* tetragonal Cr5 Ge3 [I4/mcm]: PBE+D3 cell volume 397.4 Å³, number of atoms in the cell 32, volume per atom 12.42 Å³
* orthorhombic Cr2 Mn1 O8 W1 [Cmmm]: PBEsol cell volume 239.1 Å³, number of formula units Z 2